{"formula": "platinum palladium silicide (PtPdSi2)", "sg": "Pmn2_1", "xc": "DFT-PBEsol", "unit cell volume (8 atoms) [Å³]": 117.7, "volume per atom [Å³]": 14.72}
{"formula": "ZrRu2", "sg": "P63/mmc", "xc": "DFT-PBEsol", "conventional cell volume (12 atoms) [Å³]": 192.4}
{"formula": "intermetallic Pd2Ag13", "sg": "P-1", "xc": "DFT-r2SCAN", "conventional cell volume (15 atoms) [Å³]": 253.5}
{"formula": "CuKrI", "sg": "P4/nmm", "xc": "r2SCAN+rVV10", "cell volume [Å³]": 193.9, "number of formula units Z": 2}